According to r2SCAN+rVV10 shifted to the HSE06 gap, Rb2HgZrCl6 (#148) has an ordinary refractive index at 589 nm of 1.91 and a n_c(589 nm) of 1.89.